First-principles data

| crystal | space group | theory | remark | result |
|---|---|---|---|---|
| SrPt3Si2 | P6/mmm | r²SCAN | - | unit-cell volume (6 atoms) 105.7 Å³ |
| trigonal PdCo₇Ge₄ | P-3m1, No. 164 | MACE-MPA-0 (machine-learned potential) | - | unit-cell volume 145.2 Å³; number of atoms in the cell 12; volume per atom 12.10 Å³ |
| MnPd2 | Cmcm | GGA-PBEsol | not the ground state | unit-cell volume 173.2 Å³; number of atoms in the cell 12 |
| monoclinic ordered W₀.₅Mo₀.₅S₀.₇₅Se₁.₂₅ | Pm, No. 6 | MACE-MPA-0+D3(BJ) (machine-learned potential) | - | unit-cell volume 235.5 Å³; number of atoms in the cell 12 |